formula, symmetry, functional, result
LaScAs2O8, "I-4m2, #119", PBE, cell volume V 331.4 Å³; number of atoms in the cell 24; volume per atom 13.81 Å³
HCl (hydrogen chloride), "Cmc2_1, #36", r²SCAN+rVV10, cell volume V (Z = 4) 144.1 Å³
CoFeVO5, Pnma, r²SCAN+U, cell volume V (32 atoms) 409.0 Å³
UTcC2, "Pnma, #62", PBEsol, cell volume V (Z = 4) 189.1 Å³